DFT results

* Li2MgHfS4 in I-4m2: r²SCAN convex hull distance ΔE_hull 51 meV per atom, crystal binding energy relative to isolated atoms 4.55 eV per atom, D_calc 4.08 g/cm³, formation energy with SOC -1.671 eV per atom
* K3CeV2O8 in P-3m1: r2SCAN+U convex hull distance ΔE_hull 37 meV per atom, D_calc 3.35 g/cm³